Simulation summary

Ti6Al3CN2 (C2/m) was studied in PBEsol+DMFT, where its electronic specific-heat coefficient γ equals 18.22 mJ/(mol K²).

Ag5La (F-43m) was studied in r2SCAN, where its energy above the convex hull equals 8 meV per atom, its atomization energy per atom equals 3.23 eV atom⁻¹, its Fermi-level density of states equals 0.43 per eV per atom, its γ_band equals 6.12 mJ/(mol K²) and its density equals 9.17 g/cm3.

RhZr4Si (P4/mcc) was studied in r2SCAN, where its energy above the convex hull equals 43 meV per atom, its atomization energy per atom equals 6.14 eV atom⁻¹, its Fermi-level density of states equals 0.89 per eV per atom, its γ_band equals 12.60 mJ/(mol K²) and its density equals 6.99 g/cm3.

CrWNb2 (P4/mmm) was studied in r2SCAN, where its energy above the convex hull equals 129 meV per atom, its atomization energy per atom equals 5.98 eV atom⁻¹, its Fermi-level density of states equals 0.74 per eV per atom, its γ_band equals 6.92 mJ/(mol K²), its density equals 10.92 g/cm3 and its heat of formation with spin-orbit effects included equals 0.107 eV atom⁻¹.

Zr2NbCN2 (I4mm) was studied in PBEsol+DMFT, where its electronic specific-heat coefficient γ equals 4.890 mJ/(mol K²).

Within r2SCAN, CuZr6O (P-1) is found to have an energy above the convex hull of 90 meV per atom, an atomization energy per atom of 5.83 eV atom⁻¹, a Fermi-level density of states of 0.77 per eV per atom, a γ_band of 14.56 mJ/(mol K²) and a density of 6.77 g/cm3.

Within r2SCAN, MnCrB3 (Cmcm) is found to have an energy above the convex hull of 0.0 meV per atom, an atomization energy per atom of 5.46 eV atom⁻¹, a Fermi-level density of states of 0.34 per eV per atom, a γ_band of 4.05 mJ/(mol K²) and a density of 5.78 g/cm3.

AuFe4Mo (F-43m) (+2% isotropic strain within the (001) plane) was studied in PBEsol+DMFT, where its electronic specific-heat coefficient γ equals 92.64 mJ/(mol K²).

Within PBEsol+DMFT, AgNi2SbTe4 (I-42m) is found to have an electronic specific-heat coefficient γ of 19.176 mJ/(mol K²).

SiBiP (Cc) was studied in r2SCAN+rVV10, where its energy above the convex hull equals 41 meV per atom, its atomization energy per atom equals 3.71 eV atom⁻¹, its Fermi-level density of states equals 0.14 per eV per atom, its γ_band equals 0.96 mJ/(mol K²), its density equals 5.97 g/cm3 and its heat of formation with spin-orbit effects included equals -0.063 eV atom⁻¹.

Within PBEsol, NbTa (Fd-3m) is found to have a min. optical phonon freq. at Γ (imag. as negative) of 146.1 cm^-1, a directionally averaged linear coefficient of thermal expansion (CTE) at 300 K of 6.884 ×10⁻⁶ K⁻¹, a Grüneisen parameter at 300 K of 1.725, a constant-pressure heat capacity (Cp) at 300 K of 50.50 J/(mol K) and an entropy at 298.15 K of 76.74 J/(mol K).

Ru2LiCsO8 (C2/m) was studied in r2SCAN, where its energy above the convex hull equals 42 meV per atom, its atomization energy per atom equals 4.33 eV atom⁻¹, its Fermi-level density of states equals 0.61 per eV per atom, its γ_band equals 17.2 mJ/(mol K²) and its density equals 3.72 g/cm3.

Within PBEsol+DMFT, ZnV2N (R-3m) is found to have an electronic specific-heat coefficient γ of 6.836 mJ/(mol K²).

Ga3CuNb2 (P6_3/mmc) was studied in r2SCAN, where its energy above the convex hull equals 10 meV per atom, its atomization energy per atom equals 4.60 eV atom⁻¹, its Fermi-level density of states equals 0.21 per eV per atom, its γ_band equals 2.94 mJ/(mol K²) and its density equals 8.57 g/cm3.

NpCrTl2Se4 (P2/m) was studied in r2SCAN+rVV10, where its energy above the convex hull equals 75 meV per atom, its atomization energy per atom equals 3.99 eV atom⁻¹, its Fermi-level density of states equals 0.36 per eV per atom, its γ_band equals 6.72 mJ/(mol K²), its density equals 7.92 g/cm3 and its heat of formation with spin-orbit effects included equals -0.923 eV atom⁻¹.

Within r2SCAN, Be5Rh6Ta (Immm) is found to have an energy above the convex hull of 0.0 meV per atom, an atomization energy per atom of 5.64 eV atom⁻¹, a Fermi-level density of states of 0.22 per eV per atom, a γ_band of 6.4 mJ/(mol K²), a density of 10.05 g/cm3 and a heat of formation with spin-orbit effects included of -0.676 eV atom⁻¹.

CoFePaH6 (P-6m2) was studied in r2SCAN, where its energy above the convex hull equals 73 meV per atom, its atomization energy per atom equals 3.51 eV atom⁻¹, its Fermi-level density of states equals 0.40 per eV per atom, its γ_band equals 8.37 mJ/(mol K²), its density equals 8.69 g/cm3 and its heat of formation with spin-orbit effects included equals -0.206 eV atom⁻¹.

Within PBEsol+DMFT, L12 Co3Ti (Pm-3m) is found to have an electronic specific-heat coefficient γ of 22.744 mJ/(mol K²).

AuScO2 (R-3m) was studied in r2SCAN, where its min. optical phonon freq. at Γ (imag. as negative) equals 112.4 cm^-1, its α⊥c(300 K) equals 8.427 ×10⁻⁶ K⁻¹, its αc at 300 K equals -0.286 ×10⁻⁶ K⁻¹, its constant-pressure heat capacity (Cp) at 300 K equals 80.32 J/(mol K) and its entropy at 298.15 K equals 96.24 J/(mol K).

Within r2SCAN+rVV10, harmonic, PtCaGe2Te6 (R-3m) is found to have a ratio of upper to lower edge energy of the lowest-energy phonon gap with the r2SCAN meta-GGA (taken as 1 if gapless) of 1, a r2SCAN zero-point vibrational energy of 20.4 meV per atom and a vibrational entropy S_vib at 298 K (r2SCAN) of 434 J/(mol K).

Within r2SCAN, Mo2Sb3 (C2/m) is found to have an energy above the convex hull of 14 meV per atom, an atomization energy per atom of 3.77 eV atom⁻¹, a Fermi-level density of states of 0.31 per eV per atom, a γ_band of 3.65 mJ/(mol K²), a density of 8.71 g/cm3 and a heat of formation with spin-orbit effects included of 0.016 eV atom⁻¹.

Within r2SCAN, Ta2Ru5GaB2 (P4/mbm) is found to have an energy above the convex hull of 0.0 meV per atom, an atomization energy per atom of 6.85 eV atom⁻¹, a Fermi-level density of states of 0.35 per eV per atom, a γ_band of 8.2 mJ/(mol K²), a density of 12.51 g/cm3 and a heat of formation with spin-orbit effects included of -0.592 eV atom⁻¹.

SnBa2S4 (P2_1/c) was studied in r2SCAN, harmonic, where its ratio of upper to lower edge energy of the lowest-energy phonon gap with the r2SCAN meta-GGA (taken as 1 if gapless) equals 1.06, its r2SCAN zero-point vibrational energy equals 29.8 meV per atom and its vibrational entropy S_vib at 298 K (r2SCAN) equals 265.3 J/(mol K).

Within r2SCAN, FePd2Pt (P21/m) is found to have an energy above the convex hull of 6 meV per atom, an atomization energy per atom of 4.84 eV atom⁻¹, a Fermi-level density of states of 0.56 per eV per atom, a γ_band of 5.28 mJ/(mol K²), a density of 13.27 g/cm3 and a heat of formation with spin-orbit effects included of -0.198 eV atom⁻¹.

Within r2SCAN, Au2NiBa6 (Pnnm) is found to have an energy above the convex hull of 35 meV per atom, an atomization energy per atom of 2.99 eV atom⁻¹, a Fermi-level density of states of 0.63 per eV per atom, a γ_band of 13.32 mJ/(mol K²), a density of 5.01 g/cm3 and a heat of formation with spin-orbit effects included of -0.349 eV atom⁻¹.

Hg3NaFr4F12 (Im-3m) was studied in r2SCAN, where its energy above the convex hull equals 0.0 meV per atom, its Fermi-level density of states equals 0.28 per eV per atom, its γ_band equals 13.2 mJ/(mol K²), its density equals 7.50 g/cm3 and its heat of formation with spin-orbit effects included equals -2.258 eV atom⁻¹.

Within r2SCAN, Ta4Zr2C3P3 (C2/c) is found to have an energy above the convex hull of 34 meV per atom, an atomization energy per atom of 7.35 eV atom⁻¹, a Fermi-level density of states of 0.23 per eV per atom, a γ_band of 6.5 mJ/(mol K²), a density of 10.14 g/cm3 and a heat of formation with spin-orbit effects included of -0.996 eV atom⁻¹.

Within PBEsol+DMFT, TiSnSe2Te2 (P3m1) (external pressure of 1.5 GPa) is found to have an electronic specific-heat coefficient γ of 4.404 mJ/(mol K²).

Within r2SCAN+rVV10, amorphous 57.1SiO2-33BaO-9.9B2O3 (mol%) (remark: a learned potential made the glass) is found to have a vibrational contribution to the entropy at 300 K of 2.25 k_B per atom and a ZPE of 93.4 meV per atom.

Within r2SCAN, SnNi2Sr (P6_3/mmc) is found to have an energy above the convex hull of 77 meV per atom, an atomization energy per atom of 3.91 eV atom⁻¹, a Fermi-level density of states of 0.58 per eV per atom, a γ_band of 5.48 mJ/(mol K²), a density of 6.23 g/cm3 and a heat of formation with spin-orbit effects included of -0.321 eV atom⁻¹.

Within r2SCAN, Mg2Ni3Ir (R-3m) is found to have an energy above the convex hull of 32 meV per atom, an atomization energy per atom of 4.31 eV atom⁻¹, a Fermi-level density of states of 0.75 per eV per atom, a γ_band of 10.68 mJ/(mol K²), a density of 8.48 g/cm3 and a heat of formation with spin-orbit effects included of -0.231 eV atom⁻¹.

ThLaH4 (I4_1/amd) was studied in r2SCAN, harmonic, at constant volume, where its r2SCAN harmonic phonon heat capacity at 298 K equals 71.4 J/(mol K).